Computed values

rhombohedral Al2ScY4 in R-3m, no. 166
functional: r²SCAN
conventional cell volume (hexagonal axes): 563.0 Å³
number of formula units Z: 3